First-principles data

formula & symmetry & method & remark & result \\
\hline
AlAuInAs$_3$ & Cm & DFT (r2SCAN) & - & unit cell volume (12 atoms) 301.0 Å³; volume per atom 25.09 Å³ \\
δ-Ni$_3$Ta & - & DFT (PBEsol) & - & unit cell volume (8 atoms) 95.09 Å³; volume per atom 11.89 Å³ \\
HgCu$_2$GeTe$_2$SSe & Cm & PET-MAD-S 1.6 (machine-learned potential) & - & unit-cell volume 400.9 Å³; number of atoms in the cell 16 \\
AlCu & R$\bar{3}$m & WC & - & volume of the unit cell (hexagonal axes) 80.26 Å³; number of formula units Z 3 \\
Ru2PdPtO8 & Immm & MS0 & - & unit cell volume 255.8 Å³; number of formula units Z 2 \\
Mo$_2$NaCs$_3$S$_8$ & P$\bar{3}$m1 & r2SCAN+rVV10 & - & unit-cell volume 433.7 Å³; number of formula units Z 1 \\
GaIn2BP4 & Pm & DFT (r2SCAN) & - & cell volume 161.9 Å³; number of atoms in the cell 8; volume per atom 20.24 Å³ \\
SrZr2Pt2 & I4/mmm & DFT (r2SCAN) & - & volume of the unit cell 238.1 Å³; number of formula units Z 2; volume per atom 23.80 Å³ \\
PbMg$_2$GeAs$_4$ & I$\bar{4}$ & DFT (PBEsol) & - & unit cell volume 428.0 Å³; number of atoms in the cell 16 \\
Sn$_2$SrSe$_5$ & P$\bar{1}$ & DFT (r2SCAN) & - & unit cell volume 477.1 Å³; number of atoms in the cell 16 \\
WC-type niobium nitride & P$\bar{6}$m2 & DFT (r2SCAN) & - & unit-cell volume (Z = 1) 21.72 Å³ \\
Co$_5$MoTa$_6$ & Immm & EAM (force field) & not the ground state & volume of the unit cell (Z = 2) 354.0 Å³ \\